Task: estimate the r2SCAN+rVV10 result for InLiTe2 (No. 115).
Answer: net magnetic moment 0.00 μB/atom

Q: What does r2SCAN shifted to the HSE06 gap + SOC give for SrBi2TiO6 (R3)?
A: The refractive index at 589 nm (across c) is 2.56 and the refractive index at 589 nm (along c) is 2.38.

Task: estimate the r2SCAN result for Nb2Sr6O11 (No. 1).
Answer: strongest Raman line 776 cm-1, strongest Raman line percent of area 12, strongest Raman line efficiency 42 ×10⁻⁹ per cm per sr, total Raman efficiency 340 ×10⁻⁹ per cm per sr and mean electronic permittivity 3.75

Task: estimate the r2SCAN result for Ba2PdGa3Sn4 (P-4m2).
Answer: colour CIELAB (L*) 79, colour CIELAB (a*) 1, colour CIELAB (b*) -2 and colour CIELAB (C*) 2

Q: What does r2SCAN with HSE06 band edges give for interstitial N in orthorhombic ZnSiN2 (Pna21)?
A: The unpaired electrons (charge +2) is 1, the unpaired electrons (charge +1) is 2, the unpaired electrons (charge 0) is 1 and the unpaired electrons (charge -1) is 0.00.

Q: What does HSE06 give for HfZr2TiN4 (Pmmm)?
A: The density of states within about 0.4 eV of the Fermi level is 0.292 states/eV per atom.

Q: What does r2SCAN give for AlAgLi2 (No. 216)?
A: The superconducting gap is 0.026 meV, the London penetration depth is 30 nm, the coherence length is 6500 nm, the Sommerfeld coefficient with phonon enhancement is 4.0 mJ/(K² mol of formula units), the states of both spins at Fermi level is 0.31 per eV per atom and the plasma energy is 7.8 eV.

Q: What does r2SCAN with HSE06 band edges give for S replacing P (S_P) in SnZnP14 (No. 62) (8d: 0.14, 0.05, 0.12)?
A: The zero phonon line (hole capture at charge 0) is 1.35 eV, the relaxation energy (hole capture at charge 0) is 0.62 eV, the mean phonon energy (hole capture at charge 0) is 17 meV, the lower bound on the Huang Rhys factor (hole capture at charge 0) is 37.6, the classical barrier to nonradiative capture (hole capture at charge 0) is 0.21 eV and the emission peak if radiative (hole capture at charge 0) is 0.72 eV.

Q: What does r2SCAN give for TiZrSc2P4 (No. 10)?
A: The unscreened plasma energy of free electrons is 4.51 eV, the least unscreened plasma energy over polarisations is 4.29 eV, the lowest plasmon is 18.43 eV, the sunlight absorbed by an opaque piece is 53 %, the daylight through a 10 nm film is 36 % and the width of hyperbolic range is 0.00 eV.

Q: What does mBJ give for CdZnTe2 (Pna21) (-1.2% uniaxial strain along [001])?
A: The hole mass (harmonic mean over directions) is 0.335 m_e.

Task: estimate the a dielectric-dependent hybrid + SOC result for the junction between LaYO3 and BiInxY1−xO3 (x = 0.5), coherently strained to (001)-oriented BiIn0.5Y0.5O3.
Answer: hole barrier from the first layer into the second -0.754 eV, calculated first layer's gap 6.888 eV and calculated second layer's gap 3.619 eV

Task: estimate the r2SCAN result for Rh7Ni (No. 225) (remark: metallic, and in good metals electrons carry most of the heat).
Answer: bulk over shear modulus 1.80, longitudinal sound speed 6.22 km/s, transverse sound speed 3.52 km/s, mean sound speed 3.91 km/s, Debye temperature 489 K and minimum lattice thermal conductivity 1.3 W/(m K)

Task: estimate the PBEsol result for Tl2MoNaF6 (No. 225).
Answer: bulk modulus 49 GPa

Q: What does r2SCAN give for Zn23Sc6Ge (No. 225)?
A: The permittivity at 633 nm (ε1) is -4.6 and the permittivity at 633 nm (ε2) is 23.

Q: What does r2SCAN with HSE06 band edges give for the S self-interstitial (S_i) in HP2-SiS2?
A: The emission width at 300 K (electron capture at charge +1) is 0.46 eV.

Q: What does r2SCAN+rVV10 give for glassy Hf-Zr-Al-O-N (cation ratio Hf:Zr:Al = 46:36:18, N/(N+O) = 0.13) (remark: a learned potential made the glass)?
A: The electronic dielectric constant is 4.69 and the static dielectric constant is 21.3.

Q: What does r2SCAN+rVV10 with HSE06 band edges give for In2Se3-oct on In2Se3-tet (remark: unreliable, as it has next to no gap; this method failed a lab check: barrier for holes)?
A: The hole barrier from the lower sheet into the upper is 1.22 eV.

Task: estimate the PET-OMat-S (machine-learned potential) result for IrTa (No. 62).
Answer: bulk modulus 246 GPa

Q: What does r2SCAN give for NaSrP (F-43m)?
A: The bulk modulus is 35 GPa.

Task: estimate the r2SCAN result for Ag2Ti4O9 (C2/m).
Answer: mean electron effective mass 3.80 m_e

Task: estimate the r2SCAN result for a (0001) slab of Sc4Ba3O9 (No. 148) (Sc termination above 3 O).
Answer: calculated gap at face 1.60 eV

Task: estimate the r2SCAN+rVV10 result for glassy LaSiO (atomic ratio La:Si:O = 18.2:18.2:63.6) (remark: a learned potential made the glass).
Answer: density 4.69 g/cm³

Q: What does PBEsol give for GaCoRuGe (No. 216)?
A: The phonon-limited resistivity at 300 K is 16.5 μΩ cm.

Q: What does r2SCAN give for PdMg2 (No. 227)?
A: The mean Bader basin volume (Mg) is 7.5 Å³ and the mean Bader basin volume (Pd) is 39.5 Å³.

Task: estimate the r2SCAN+rVV10 with HSE06 band edges result for N on Se's site in BaCuScTe2Se (Cmcm) (in the growth that favours it most).
Answer: formation energy with Fermi level at valence band top (charge 0) 2.48 eV and formation energy with Fermi level at valence band top (charge -1) 2.50 eV

Task: estimate the r2SCAN result for Sc2CO (No. 59).
Answer: states at the Fermi level 0.020 per eV per atom

Task: estimate the HSE06 + SOC result for GaAs0.75P0.125Sb0.125/GaAs on GaAs(001).
Answer: electron barrier from the first layer into the second -0.035 eV, hole barrier from the first layer into the second 0.154 eV, calculated first layer's gap 1.185 eV and calculated second layer's gap 1.304 eV

Task: estimate the r2SCAN result for TaBa3NaO6 (No. 167) (temp. 600 K).
Answer: frequency below which heat is carried (50%) 45 cm-1 and frequency below which heat is carried (90%) 154 cm-1

Task: estimate the r2SCAN result for Fe2Y2Si2C (No. 12).
Answer: resistivity times mean free path along worst axis 80.2 ×10⁻¹⁶ Ω m²

Q: What does PET-OMat-S (machine-learned potential) give for CuPt3Au3In3 (P3m1)?
A: The elastic constant C44 is 18.52 GPa, the Poisson's ratio (Hill average) is 0.413, the longitudinal speed of sound in a polycrystal is 3.239 km/s, the transverse speed of sound in a polycrystal is 1.247 km/s and the elastic Debye temperature is 156.7 K.

Q: What does r2SCAN+rVV10 shifted to the HSE06 gap give for GaAuLa2Te5 (No. 36)?
A: The calculated onset above band gap is 0.10 eV, the onset of direct absorption at 10 per μm is 1.67 eV, the direct absorption at 589 nm is 23 per μm and the efficiency of an ideal solar cell 0.5 μm thick by direct absorption is 11.3 %.

Q: What does r2SCAN give for La3Ni7Zn2 (R-3m)?
A: The electrons per atom (filled shells, Zn 3d) is 9.9 and the band centre from the Fermi level (filled shells, Zn 3d) is -7.51 eV.